{"compound": "rhombohedral Ca3Au4", "space_group": "R-3, No. 148", "method": "r2SCAN", "net moment [μB/atom]": 0.00}
{"compound": "trigonal LiScTe2", "space_group": "P-3m1, No. 164", "method": "r²SCAN+rVV10", "density [g/cm³]": 4.99, "energy above competing phases [meV/atom]": -52, "cohesive energy [eV/atom]": 4.11}
{"compound": "monoclinic Ca2La2Cu4O9", "space_group": "C2/m, No. 12", "method": "r²SCAN+rVV10", "energy of formation [eV/atom]": -2.24}
{"compound": "hexagonal ScVOs2B2", "space_group": "P-62m, No. 189", "method": "r2SCAN", "bulk modulus [GPa]": 277}
{"compound": "pyrite-type OsTe2", "method": "PBE", "energy of formation [eV/atom]": -0.05}
{"compound": "tetragonal ordered Hg0.25Zn0.75S", "space_group": "I-42m, No. 121", "method": "r2SCAN", "density [g/cm³]": 5.19, "energy above competing phases [meV/atom]": 17, "cohesive energy [eV/atom]": 2.87}
{"compound": "trigonal NbWSSe3", "space_group": "P3m1, No. 156", "system": "point defect As_{S}, substitution level 1/4", "method": "PBE", "density of states within about 0.4 eV of the Fermi level [states/eV per atom]": 0.482}
{"compound": "ZrTaTc2", "space_group": "Fm-3m", "method": "r²SCAN with the coupling to phonons", "Sommerfeld coefficient γ in r2SCAN [mJ/(mol K²)]": 13.87}